| Formula | Symmetry | Case | Functional | Result |
|---|---|---|---|---|
| tetragonal ordered Mg₀.₅Cd₀.₅Te | P-4m2, No. 115 | under 1 GPa | DFT-r2SCAN | lattice constant a 4.575 Å; cell length c 6.429 Å; theoretical density 4.837 g/cc; mean nearest-neighbour distance 2.784 Å; shortest Mg nearest-neighbour distance 2.771 Å; longest center-to-vertex distance in the Mg coordination polyhedron 2.771 Å |
| Li4RhZrO6 | C2 | - | DFT-HSE06 | calculated direct gap Eg^dir 1.80 eV |
| rhombohedral YPd₄CuSn₂ | R-3m, No. 166 | - | DFT-r2SCAN | orbital-resolved DOS at EF for Y 4d (eV⁻¹ per Y atom) 0.54; orbital-resolved DOS at EF for Pd 4d (eV⁻¹ per Pd atom) 0.27; orbital-resolved DOS at EF for Cu 3d (eV⁻¹ per Cu atom) 0.18; orbital-resolved DOS at EF for Sn 5s (eV⁻¹ per Sn atom) 0.071; orbital-resolved DOS at EF for Sn 5p (eV⁻¹ per Sn atom) 0.51 |
| cubic ZnCr₂Te₄ | Fd-3m, No. 227 | neutral Te vacancy defect, 28-atom supercell | DFT-r2SCAN | average nearest-neighbor outward relaxation at the defect site 0.292 Å; largest host-atom relaxation distance 0.716 Å |